DFT results

Q: What does HSE06 + spin-orbit coupling give for electrons in K2ZrGe2O7 in C2/c?
A: The (PF/τ)_max (300 K, abs(S) ≥ 100 μV/K) is 2.9 ×10¹⁰ W/(m K² s), the (PF/τ)_max (600 K, abs(S) ≥ 100 μV/K) is 7.8 ×10¹⁰ W/(m K² s) and the (PF/τ)_max (900 K, abs(S) ≥ 100 μV/K) is 15 ×10¹⁰ W/(m K² s).

Task: estimate the DFT (r2SCAN) result for Ba3PdIn in C2/m.
Answer: modulus of the indium nuclear quadrupole coupling e²Qq/h 219 MHz and maximum indium nuclear quadrupole resonance (NQR) frequency 35.5 MHz

Q: What does DFT (r2SCAN) give for PbTiS3 in Pm-3m, cubic?
A: The R(589 nm) is 53.04 %, the refractive index at a wavelength of 589 nm is 3.445, the 589 nm extinction coefficient is 3.096, the refractive index at a wavelength of 193 nm is 0.889 and the 193 nm extinction coefficient is 1.846.

Q: What does DFT (r2SCAN) give for WNb2 in P-1, triclinic (at the lattice parameters of WMo2)?
A: The lowest optical phonon frequency at Γ (imaginary shown as negative) is 126.1 cm-1.